Simulation summary

With DFT (r2SCAN), we obtain for MgFe22B6 (Fm-3m) a nearest neighbours (Fe–B) of 2.13 Å, a nearest neighbours (Fe–Fe) of 2.34 Å and a nearest neighbours (Mg–Fe) of 2.62 Å.